{"compound": "CaEuAuBi", "space_group": "F-43m", "method": "r2SCAN+rVV10", "magnetic moment [μ_B/atom]": 1.75}